Computed values

Within Boltzmann equation in r2SCAN+rVV10, ZnIn2SnP4 (space group I-4) (temperature: 300) is found to have an average κ_lat (r2SCAN+vdW, 300 K) of 40.3 W/(m K), a worst-direction phonon thermal conductivity kph at room temperature (Boltzmann transport, r2SCAN) of 38.30 W/(m K), a max-to-min anisotropy ratio of the phonon thermal conductivity at room temperature from r²SCAN BTE calculations of 1.08, a mean ratio of phonon line width to phonon frequency at room temperature (DFT-BTE, r2SCAN) of 0.33 % and a wave-like tunneling fraction of the lattice thermal conductivity at room temperature from the Boltzmann transport equation with r2SCAN of 0.14 %.